| formula | space group | case | measured | method | remark | result |
|---|---|---|---|---|---|---|
| Ba4Sn2O | P21/m | (001) surface, ending in Ba over Ba and SnO | - | DFT (r2SCAN) | - | outer atoms move out from slab middle (Ba) -0.14 Å |
| rhombohedral Ti$_{2}$InC | R$\bar{3}$m | - | Ti2InC (P63/mmc): density = 6.2 g/cm³ (theoretical density from lattice parameters) | DFT (r2SCAN) | - | density 6.15 g/cm³; energy above competing phases 29 meV/atom; cohesive energy 5.61 eV/atom; states at Fermi level 0.32 per eV per atom |
| tetragonal Sr$_{4}$Au$_{2}$N | I4/mmm | - | - | DFT-PBEsol | without LO-TO splitting | highest zone-center phonon 299 cm-1 |
| cubic SrCaMgZn | F$\bar{4}$3m | - | - | DFT (r2SCAN) | - | volume 30 Å³/atom |
| crystalline Re on amorphous ZrO2 with 4.5 O/nm² between them | - | - | - | DFT (r2SCAN) | a learned potential made the glass; this method failed its lab check | effective work function 4.441 eV |
| PtAu3 | R-3m | - | - | DFT (r2SCAN) | - | interband ε2 (3 eV) 8.6; interband ε2 (5 eV) 5.5 |
| cubic Ti$_{6}$PdPt | Pm$\bar{3}$ | - | - | DFT (r2SCAN) | - | permittivity at 633 nm (ε1) -12; permittivity at 633 nm (ε2) 24 |
| tetragonal GdTbZn$_{2}$As$_{2}$O$_{2}$ | P4mm | - | - | DFT (r2SCAN) | - | electron density of states mass 0.48 m_e; effective density of conduction states at 300 K 8.2e+18 per cm³; distance to the next conduction band of its spin 0.04 eV; hole mass 0.41 m_e; hole density of states mass 2.5 m_e; effective density of valence states at 300 K 9.7e+19 per cm³ |
| rhombohedral CsRa$_{2}$Ni$_{2}$F$_{9}$ | R3m | - | - | r2SCAN+U | - | electrons per atom (filled shells, Cs 5p) 5.9; band centre from the valence band top (filled shells, Cs 5p) -5.01 eV; electrons per atom (filled shells, Ni 3d) 8.2; band centre from the valence band top (filled shells, Ni 3d) -1.52 eV; electrons per atom (filled shells, F 2p) 5.8; band centre from the valence band top (filled shells, F 2p) -2.22 eV |
| tetragonal ZnCdTe$_{2}$ | P$\bar{4}$m2 | 2/2 superlattice | - | DFT (r2SCAN) | - | volume 32 Å³/atom |
| orthorhombic Ga$_{2}$AlSb$_{3}$ | Pmm2 | - | - | DFT-PBEsol | without LO-TO splitting | highest zone-center phonon 321 cm-1 |
| monoclinic IrSnSe$_{4}$ | C2/m | - | - | rVV10 | - | lowest optical phonon at the zone centre (negative if imaginary) 58.01 cm⁻¹ |